At the DFT (r2SCAN) level, monoclinic PbCa₂SrTe₄ (P2/m) shows a volume of the conventional unit cell of 276.8 Å³, a number of formula units Z of 1 and a volume per atom of 34.60 Å³.
According to DFT (r2SCAN), zinc-blende CdSe (F-43m) has a unit cell volume of 229.9 Å³ and a number of formula units Z of 4.
At the DFT (PBEsol) level, monoclinic Li₃NaRb₂H₆ (C2) shows a unit-cell volume (24 atoms) of 338.2 Å³ and a volume per atom of 14.09 Å³.
According to DFT (PBEsol), trigonal SnSi₃O₈ (P3m1) has a volume of the unit cell (12 atoms) of 234.5 Å³.